Simulation summary

Compound; Space group; Functional; Result
Y5Ge2B8; P4/mbm; r2SCAN; "E_above_hull 0.0 meV/atom; cohesive energy 5.97 eV atom⁻¹; total DOS at the Fermi energy 0.28 per eV per atom; bare Sommerfeld coefficient 10.1 mJ/(mol K²); volumetric mass density 5.23 g/cm3"
Y3Pt2Sn4; C2/m; r2SCAN; "E_above_hull 153 meV/atom; cohesive energy 4.93 eV atom⁻¹; total DOS at the Fermi energy 0.42 per eV per atom; bare Sommerfeld coefficient 8.91 mJ/(mol K²); volumetric mass density 8.52 g/cm3; formation energy per atom including spin-orbit coupling -0.837 eV atom⁻¹"
MnAuSn2; P-3m1; r2SCAN; "E_above_hull 84 meV/atom; cohesive energy 3.40 eV atom⁻¹; total DOS at the Fermi energy 0.36 per eV per atom; bare Sommerfeld coefficient 3.36 mJ/(mol K²); volumetric mass density 9.26 g/cm3; formation energy per atom including spin-orbit coupling -0.121 eV atom⁻¹"
Cr4Ni15Zn; P4/mmm; r2SCAN; "E_above_hull 16 meV/atom; cohesive energy 4.27 eV atom⁻¹; total DOS at the Fermi energy 1.00 per eV per atom; bare Sommerfeld coefficient 47.0 mJ/(mol K²); volumetric mass density 8.73 g/cm3"
Mg3Ru5P4; Pm; r2SCAN; "E_above_hull 12 meV/atom; cohesive energy 4.82 eV atom⁻¹; total DOS at the Fermi energy 0.46 per eV per atom; bare Sommerfeld coefficient 13.0 mJ/(mol K²); volumetric mass density 6.89 g/cm3"
Ca3Co8B6; Fmmm; r2SCAN; "E_above_hull 43 meV/atom; cohesive energy 5.04 eV atom⁻¹; total DOS at the Fermi energy 0.36 per eV per atom; bare Sommerfeld coefficient 14.4 mJ/(mol K²); volumetric mass density 5.85 g/cm3"
Yb(NH2)2; I41/amd; r2SCAN; "E_above_hull 15 meV/atom; cohesive energy 3.64 eV atom⁻¹; total DOS at the Fermi energy 0.40 per eV per atom; bare Sommerfeld coefficient 6.65 mJ/(mol K²); volumetric mass density 4.97 g/cm3; formation energy per atom including spin-orbit coupling -0.640 eV atom⁻¹"
Sc3Se2S2; C2/m; r2SCAN; "E_above_hull 3 meV/atom; cohesive energy 5.39 eV atom⁻¹; total DOS at the Fermi energy 0.29 per eV per atom; bare Sommerfeld coefficient 4.76 mJ/(mol K²); volumetric mass density 3.98 g/cm3"
AgCuRhO4; Imma; r2SCAN+U; "E_above_hull 68 meV/atom; total DOS at the Fermi energy 0.45 per eV per atom; bare Sommerfeld coefficient 7.35 mJ/(mol K²); volumetric mass density 6.70 g/cm3"
ThOs2B2; Fddd; r2SCAN; "E_above_hull 0.0 meV/atom; cohesive energy 7.49 eV atom⁻¹; total DOS at the Fermi energy 0.27 per eV per atom; bare Sommerfeld coefficient 3.20 mJ/(mol K²); volumetric mass density 13.89 g/cm3; formation energy per atom including spin-orbit coupling -0.567 eV atom⁻¹"
PtIrTe6; R-3; r2SCAN+rVV10; "E_above_hull 85 meV/atom; cohesive energy 3.81 eV atom⁻¹; total DOS at the Fermi energy 0.35 per eV per atom; bare Sommerfeld coefficient 6.72 mJ/(mol K²); volumetric mass density 9.48 g/cm3; formation energy per atom including spin-orbit coupling -0.211 eV atom⁻¹"
ScNbSnC; P63mc; r2SCAN; "E_above_hull 17 meV/atom; cohesive energy 6.01 eV atom⁻¹; total DOS at the Fermi energy 0.41 per eV per atom; bare Sommerfeld coefficient 3.88 mJ/(mol K²); volumetric mass density 6.70 g/cm3; formation energy per atom including spin-orbit coupling -0.680 eV atom⁻¹"